Calculated properties

According to r2SCAN, La4Pt3Si in No. 25 has a colour CIELAB (L*) of 74, a colour CIELAB (a*) of 1, a colour CIELAB (b*) of 3 and a colour CIELAB (C*) of 3.
At the r2SCAN level, MgPt7Bi2P2 in No. 139 shows a colour CIELAB (L*) of 83, a colour CIELAB (a*) of 0.00, a colour CIELAB (b*) of 1 and a colour CIELAB (C*) of 1.